Computed values

- InSiAsO6 (P2/m), temperature: 300, mass of: As, mass: 28.1: Boltzmann equation in r²SCAN, with As's mass set to 28.1 share of the lattice thermal conductivity that is tunnelling between modes at 300 K by the Boltzmann equation in r2SCAN, with one element's mass changed 2.46 %, share of the heat-carrying phonons' scattering that is by four-phonon collisions at 300 K by the Boltzmann equation in r2SCAN, with one element's mass changed 3.2 %, free path beyond which half of the heat is carried at 300 K by the Boltzmann equation in r2SCAN, with one element's mass changed 69.1 nm, lattice thermal conductivity along a at 300 K by the Boltzmann equation in r2SCAN, with one element's mass changed 23.80 W/(m K), lattice thermal conductivity along b at 300 K by the Boltzmann equation in r2SCAN, with one element's mass changed 20.14 W/(m K), lattice thermal conductivity along c at 300 K by the Boltzmann equation in r2SCAN, with one element's mass changed 16.70 W/(m K)
- Ti5Zn2C3 (R-3m): r2SCAN volume 13.0 Å³/atom
- CaAg4Zn2 (I4/mmm): r2SCAN field gradient Vzz (Ca) -0.32 ×10²¹ V/m², field gradient's asymmetry (Ca) 0.00, quadrupole coupling size (Ca) 0.311 MHz, highest NQR line (Ca) 0.067 MHz, field gradient Vzz (Ag) 6.86 ×10²¹ V/m², field gradient's asymmetry (Ag) 0.46
- PbMg40Zn7N32 (Cm), spin polarisation off: r²SCANh density 3.50 g/cm³